Computed values

AlTi3O6 [R-3] / r2SCAN / magnetic moment 0.00 μB/formula unit
TiSiSe [P4/nmm, no. 129] / r²SCAN+rVV10 / magnetic moment 0.00 μB/formula unit